r2SCAN meta-GGA gives Mg₃TaPd₁₂ [P4/mmm, tetragonal] a CIELAB lightness L* of 83, an a* value of -1, a CIELAB b* of 5 and a colour coordinate C* (CIELAB) of 6.
r2SCAN meta-GGA gives VFeCoRu [Pmmm, orthorhombic] a CIELAB lightness L* of 81, an a* value of 1, a CIELAB b* of 0.00 and a colour coordinate C* (CIELAB) of 1.
r2SCAN meta-GGA predicts that La₃Rh₂IrSn₃ [P6̄2m, hexagonal] has a CIELAB lightness L* of 75, an a* value of -3, a CIELAB b* of -2 and a colour coordinate C* (CIELAB) of 3.
r2SCAN+rVV10 predicts that BaBi₃ [Pm3̄m, cubic] has a CIELAB lightness L* of 88, an a* value of 1, a CIELAB b* of 5 and a colour coordinate C* (CIELAB) of 5.
r2SCAN meta-GGA predicts that BaAg₂O₃ [Pmmn, orthorhombic] has a CIELAB lightness L* of 71, an a* value of -3, a CIELAB b* of 11 and a colour coordinate C* (CIELAB) of 12.
r2SCAN meta-GGA predicts that full-Heusler LiIrGa₂ has a CIELAB lightness L* of 70, an a* value of 12, a CIELAB b* of -2 and a colour coordinate C* (CIELAB) of 12.
r2SCAN+rVV10 predicts that La2PtSe [R-3m] has a CIELAB lightness L* of 49, an a* value of 7, a CIELAB b* of -13 and a colour coordinate C* (CIELAB) of 15.
r2SCAN+rVV10 predicts that La₂IrBr [R3̄m, rhombohedral] has a CIELAB lightness L* of 56, an a* value of 11, a CIELAB b* of -13 and a colour coordinate C* (CIELAB) of 17.
r2SCAN meta-GGA gives ZrNbCo [Fddd, orthorhombic] a CIELAB lightness L* of 81, an a* value of 0.00, a CIELAB b* of 2 and a colour coordinate C* (CIELAB) of 2.
r2SCAN meta-GGA gives LaPdCuSi₂ [I4̄m2, tetragonal] a CIELAB lightness L* of 72, an a* value of 0.00, a CIELAB b* of 2 and a colour coordinate C* (CIELAB) of 2.
r2SCAN meta-GGA gives ScPt₅ [Cmmm, orthorhombic] a CIELAB lightness L* of 81, an a* value of 0.00, a CIELAB b* of 0.00 and a colour coordinate C* (CIELAB) of 0.00.
r2SCAN meta-GGA predicts that BaSr₂Au₉ [R3̄m, rhombohedral] has a CIELAB lightness L* of 82, an a* value of 6, a CIELAB b* of 14 and a colour coordinate C* (CIELAB) of 15.
r2SCAN meta-GGA gives Ag₃Bi₃AlS₈ [R3̄m, rhombohedral] a CIELAB lightness L* of 70, an a* value of 1, a CIELAB b* of -7 and a colour coordinate C* (CIELAB) of 7.
r2SCAN meta-GGA gives SrYMg₂Au₄ [R3̄m, rhombohedral] a CIELAB lightness L* of 84, an a* value of -5, a CIELAB b* of 14 and a colour coordinate C* (CIELAB) of 15.
r2SCAN meta-GGA gives Mo₃Pd₂N [P4₁32, cubic] a CIELAB lightness L* of 85, an a* value of 1, a CIELAB b* of 1 and a colour coordinate C* (CIELAB) of 1.
r2SCAN meta-GGA gives Sc₃OsAl₃Si₂ [P6̄2m, hexagonal] a CIELAB lightness L* of 75, an a* value of 7, a CIELAB b* of -6 and a colour coordinate C* (CIELAB) of 9.
r2SCAN meta-GGA gives Pd₂ZrTe₄ [Cmcm, orthorhombic] a CIELAB lightness L* of 80, an a* value of 0.00, a CIELAB b* of 7 and a colour coordinate C* (CIELAB) of 7.
r2SCAN meta-GGA gives MnNiPd₂ [P4/mmm, tetragonal] a CIELAB lightness L* of 80, an a* value of -3, a CIELAB b* of -3 and a colour coordinate C* (CIELAB) of 4.
r2SCAN meta-GGA predicts that Ni₂AlP [P2₁/c, monoclinic] has a CIELAB lightness L* of 76, an a* value of 0.00, a CIELAB b* of 6 and a colour coordinate C* (CIELAB) of 6.
r2SCAN meta-GGA gives SrNiAs [P6₃/mmc, hexagonal] a CIELAB lightness L* of 72, an a* value of -10, a CIELAB b* of 19 and a colour coordinate C* (CIELAB) of 22.
r2SCAN+rVV10 predicts that Ca₂YMgTe₄ [P2/m, monoclinic] has a CIELAB lightness L* of 49, an a* value of 0.00, a CIELAB b* of -10 and a colour coordinate C* (CIELAB) of 10.
r2SCAN meta-GGA gives AgBi₂IrO₆ [R3, rhombohedral] a CIELAB lightness L* of 50, an a* value of 1, a CIELAB b* of 0.00 and a colour coordinate C* (CIELAB) of 1.